Computed values

At the r²SCAN level, monoclinic Zr3HfSc6 (P2_1/m, monoclinic) shows a site moments (Hf) of 0.13 μB.

According to r²SCAN+rVV10, a-(SnO2)0.802(Al2O3)0.198 (remark: a learned potential made the glass; this method failed its lab check; its conductivities tend to be low) has a Allen-Feldman thermal conductivity (600 K) of 1.05 W/(m K).